* ilmenite NaSbO3: r²SCAN+rVV10 magnetization M 0.00 μB per atom
* Ag4AlGaB2S8 in C2: MACE-MPA-0 (machine-learned potential) ΔEf -0.43 eV per atom
* largely disordered W3La on a-ZrO2: r²SCAN with HSE06 band edges (remark: a learned potential made the glass; doubtful) p-type barrier height 4.357 eV
* Pd15AuBi4 in P4/mmm: DFT (r2SCAN) V/N 16.9 Å3/atom
* monoclinic Sb5Se5S2 in C2/m: r²SCAN+rVV10 nearest-neighbour Sb–S distance 2.61 Å, nearest-neighbour Sb–Se distance 2.66 Å
* Sc7NbW12O48 in P1: hybrid DFT (HSE06) computed VBM–CBM gap 1.12 eV
* tetragonal GaSn2Bi in I-42d, (112) surface plane: r²SCAN+rVV10 specific surface energy 0.56 J m-2
* rhombohedral Ca2Pt3O8 in R-3m: DFT (r2SCAN) rms thermal displacement of Ca atoms parallel to c at 298 K 0.087 Å, root mean square atomic displacement (Ca, ⊥ c, 298 K) 0.077 Å, rms thermal displacement of Pt atoms parallel to c at 298 K 0.076 Å, root mean square atomic displacement (Pt, ⊥ c, 298 K) 0.055 Å, rms thermal displacement of O atoms parallel to c at 298 K 0.088 Å, root mean square atomic displacement (O, ⊥ c, 298 K) 0.076 Å
* orthorhombic Zr6Fe2In in Immm: DFT (r2SCAN) avg. Bader vol. (Zr) 19.1 Å^3, avg. Bader vol. (Fe) 21.5 Å^3, avg. Bader vol. (In) 29.3 Å^3
* rhombohedral HoYN2 in R-3m: DFT (r2SCAN) nearest-neighbour Ho–N distance 2.43 Å, nearest-neighbour Y–N distance 2.44 Å
* cubic HfCu4Zn in F-43m: DFT-LDA (remark: doubtful: it includes the strain energy of another functional's geometry) ΔEf -0.16 eV per atom
* stannite Cu2HgSiTe4, (101) surface plane, top layer half a layer of Hg, then Te, from the bulk band edges: hybrid DFT (HSE06) surface ionization potential 4.91 eV
* orthorhombic YAuSnS3 in Pnma: DFT (r2SCAN) energy above the hull (EAH) 46 meV/atom, cohesive energy per atom 4.44 eV per atom, density 5.66 g/cm^3, energy of formation including the spin-orbit interaction -1.155 eV per atom
* monoclinic MoO2 (010)/trigonal MgO2H2 (0001): r²SCAN+rVV10 with HSE06 band edges (remark: this method failed a lab check: a barrier's change between two metals on one substrate) n-type barrier height 5.59 eV, p-type barrier height 0.96 eV
* Sr2Bi2O7 in Imma, interstitial O, in equilibrium with the phases into which the crystal would decompose: r²SCAN with HSE06 band edges formation energy (charge +2, Fermi level at VBM) 0.28 eV, formation energy (charge +1, Fermi level at VBM) 0.57 eV, formation energy (charge 0, Fermi level at VBM) 1.60 eV
* rhombohedral NaCu4Sb2 in R-3m, (0001) surface plane: r²SCAN+rVV10 specific surface energy 0.47 J m-2